DFT results

trigonal AsTeCl [P3m1] / r2SCAN+rVV10 / energy of exfoliation: 24.4 meV/Å² / exfoliation energy: 107 meV/atom / vacuum potential jump across the isolated layer: 1.72 eV / layer thickness d (between outermost atomic centres): 3.15 angstrom
tetragonal Na₅AuO₂Se [P4/mmm] / DFT (r2SCAN) / m_e*: 0.85 m₀